DFT results

Compound	Symmetry	System	Method	Remark	Result
CuHfSnS4	Imma	-	DFT (r2SCAN)	-	imaginary part of the interband dielectric function at 3 eV 7.3; imaginary part of the interband dielectric function at 5 eV 8.3
CsKGa2I8	R-3	-	r2SCAN+rVV10	-	Vzz at the Cs nucleus -2.23 ×10²¹ V/m²; η of the EFG at Cs 0.00; Cs quadrupolar coupling constant CQ (absolute value) 0.185 MHz; frequency of the uppermost Cs NQR line 0.040 MHz; Vzz at the K nucleus -0.167 ×10²¹ V/m²; η of the EFG at K 0.00
Sr2(CN2)Cl2	C2/m	Cl vacancy defect	r2SCAN with HSE06 band edges	-	unpaired electron count at charge +1 0.00; unpaired electron count at charge 0 1; unpaired electron count at charge -1 0.00
Pb3SnTe4	P4/mmm	-	r2SCAN + SOC	The undoped crystal's own electrons and holes change the coefficient by 10 μV/K or more up to 10¹⁹ per cm³ at 300 K, up to 10¹⁹ at 600 K and up to 10²⁰ at 900 K, and the second set's often at heavier doping and lower temperature too. Those values, of which some even have their sign reversed, hang on the gap, and on giving electrons and holes the same relaxation time. r2SCAN usually makes a gap too narrow. HSE06 gives these bands a gap of 0.06 eV	undoped conductivity σ divided by scattering time τ at 300 K 1.3 ×10¹⁸ per Ω m s; undoped conductivity σ divided by scattering time τ at 600 K 3.6 ×10¹⁸ per Ω m s; undoped conductivity σ divided by scattering time τ at 900 K 7.5 ×10¹⁸ per Ω m s
Ba2VS3F2	Pnma	-	DFT (r2SCAN)	-	rms vibrational amplitude of Ba in the a direction at 298 K 0.095 Å; rms displacement of Ba along the b axis at 298 K 0.100 Å; rms displacement of Ba along c at 298 K 0.100 Å; rms vibrational amplitude of V in the a direction at 298 K 0.102 Å; rms displacement of V along the b axis at 298 K 0.089 Å; rms displacement of V along c at 298 K 0.110 Å
KLiYF5	P21/c	F vacancy, site 4e at 0.04 0.51 0.82	r2SCAN with HSE06 band edges	-	ε(0/+1) − Ev 7.37 eV; Ec − ε(0/+1) 2.19 eV; ε(−1/0) − Ev 8.71 eV; Ec − ε(−1/0) 0.85 eV
TaNbSe	P4/nmm	-	r2SCAN+rVV10	-	imaginary part of the interband dielectric function at 0.5 eV 62; imaginary part of the interband dielectric function at 0.75 eV 35; imaginary part of the interband dielectric function at 1 eV 35; imaginary part of the interband dielectric function at 1.25 eV 47; imaginary part of the interband dielectric function at 1.5 eV 28; imaginary part of the interband dielectric function at 2 eV 16
CsSrInBr6	P312	-	r2SCAN+rVV10	-	Vzz at the Cs nucleus -3.10 ×10²¹ V/m²; η of the EFG at Cs 0.00; Cs quadrupolar coupling constant CQ (absolute value) 0.257 MHz; frequency of the uppermost Cs NQR line 0.055 MHz; Vzz at the Sr nucleus 2.34 ×10²¹ V/m²; η of the EFG at Sr 0.00
C7H12ClNO6	P-1	-	r2SCAN + SOC	-	VB spin splitting 0.00 meV; k-linear spin-splitting coefficient of the valence band 0.00 eV Å; spin-orbit-induced spin splitting in the conduction band 0.00 meV; conduction band spin splitting parameter αc 0.00 eV Å
LaAg(SeO4)2	P-3m1	-	DFT (r2SCAN)	-	hole effective mass in the ab plane 7.6 m_e
Ca2CuRuO6	P2_1/c	at 300 K	DFT (r2SCAN)	-	lattice thermal conductivity along the a axis 4.4 W/m·K; lattice thermal conductivity κl in the b direction 4.3 W/m·K; lattice thermal conductivity along [001] 4.7 W/m·K
Rh5Zn	P4/mmm	-	DFT (r2SCAN)	-	DOS(EF) 1.27 per eV per atom
Tl2UO2F4	C2/m	-	hybrid DFT (HSE06)	-	calculated band gap 3.96 eV
VW2Mo	F-43m	-	DFT (r2SCAN)	-	single-crystal elastic constant C11 486 GPa; single-crystal elastic constant C12 176 GPa; single-crystal elastic constant C44 102 GPa
CaScO(BO3)	Pnma	at 300 K	DFT (r2SCAN)	-	Λ_median of heat-carrying phonons 8.4 nm; median heat-carrier speed 3.4 km/s; median relaxation time of heat-carrying phonons 2.3 ps
C12H11Fe2NO8S2	P-1	-	r2SCAN+rVV10	-	carbon 2p occupation number per atom 2.4; centroid of the occupied C 2p PDOS (E_VBM = 0) -6.19 eV; oxygen 2p occupation number per atom 4.4; centroid of the occupied O 2p PDOS (E_VBM = 0) -6.28 eV; sulfur 3p occupation number per atom 4.2; centroid of the occupied S 3p PDOS (E_VBM = 0) -3.15 eV
cubic ZnGa2O4(110) on a B3 BeTe(110) substrate	-	-	r2SCAN+rVV10 with HSE06 band edges	-	VBO (ZnGa2O4 − BeTe) -3.39 eV; CBO (ZnGa2O4 − BeTe) -1.35 eV
ScPt2Si	Cmcm	-	r2SCAN + SOC	The undoped crystal's own electrons and holes change the coefficient by 10 μV/K or more up to 10²¹ per cm³ at 300 K, up to 10²¹ at 600 K and up to 10²¹ at 900 K, and the second set's often at heavier doping and lower temperature too. Those values hang on the overlap, and on giving electrons and holes the same relaxation time	300 K thermoelectric power (TEP) without doping 4 μV/K; 600 K thermoelectric power (TEP) without doping 6 μV/K; 900 K thermoelectric power (TEP) without doping 7 μV/K
Mg4Ag2Zn3	P-3m1	-	DFT (r2SCAN)	-	Vzz at the Ag nucleus -1.75 ×10²¹ V/m²; η of the EFG at Ag 0.02
CaMg2Au	Cmcm	-	DFT (r2SCAN)	-	Fermi-level density of states g(EF) in the presence of SOC 0.45 per eV per atom
P21/m Nb2Se3(10-1) on P21/c HfO2(10-1)	-	-	r2SCAN+rVV10	-	smallest cross-interface atomic separation 2.17 Å; interface dipole (ID) 0.48 eV
P-3m1 Nd2O2Se(01-11) on P4/mmm K2PdCl4(111)	-	-	r2SCAN+rVV10 with HSE06 band edges	4f levels left out	VBO (Nd2O2Se − K2PdCl4) 2.22 eV; CBO (Nd2O2Se − K2PdCl4) 2.16 eV
YNi2Cu4	I4/mmm	on the lattice of YNi2Zn4	DFT (r2SCAN)	-	average DOS within approximately ±0.2 eV of the Fermi level 0.502 states/eV per atom
SrMg5Ir2	Immm	-	DFT (r2SCAN)	-	reflectivity at 450 nm 49 %; reflectivity at 550 nm 59 %; reflectivity at 633 nm 60 %; reflectivity at 650 nm 61 %